Simulation summary

r2SCAN+rVV10 gives AgCu8 in I4/mmm a density of electronic states g(E) within roughly 0.2 eV on either side of the Fermi level of 0.289 states/eV per atom. r2SCAN+rVV10 gives C20H12B2Br2 in P21/c an electric field gradient Vzz at B of -3.51 ×10²¹ V/m², an electric field gradient asymmetry η at the boron nucleus of 0.98, a magnitude of the B quadrupole coupling constant of 3.44 MHz, a highest NQR transition frequency for B of 1.98 MHz, an electric field gradient Vzz at Br of 39.7 ×10²¹ V/m² and an electric field gradient asymmetry η at the bromine nucleus of 0.48. PBEsol+U gives NiSiO3 in R-3, #148 a highest spin moment of any atom of 1.792 μ_B. r2SCAN predicts that PtAg6Au5 in C2/m, #12 has a n(Pt 5d) per atom summed over filled states of 9.3, an occupied Pt 5d band centre relative to EF of -2.49 eV, a n(Ag 4d) per atom summed over filled states of 9.9, an occupied Ag 4d band centre relative to EF of -4.70 eV, a n(Au 5d) per atom summed over filled states of 9.8 and an occupied Au 5d band centre relative to EF of -4.35 eV. r2SCAN predicts that Y3Sn7 in Cmmm, #65 has a bare Drude plasma energy of 4.08 eV, a minimum unscreened plasma energy over polarizations of 3.15 eV, a lowest plasmon energy of 13.93 eV, a LSPR quality factor −ε′/ε″ (λ = 633 nm) of 0.34, an opaque-surface solar absorptance α_sol of 32 % and a daylight transmission at 10 nm thickness of 18 %. r2SCAN gives Y3Mg3CuAuGa in P-6, #174 a real relative permittivity (n² − k²) at 633 nm of -7.2 and an imaginary permittivity ε″ at 633 nm of 22. HSE06 predicts that SnPt3Ge2 in P6/mmm, #191 (with the lattice vectors of SnCo3Ge2) has a calculated E_gap of 0.00 eV. r2SCAN gives Rb3ReH8 in I-42m, #121 an electron effective mass in the ab plane of 1.0 mₑ and an effective electron mass in the c direction of 0.94 mₑ.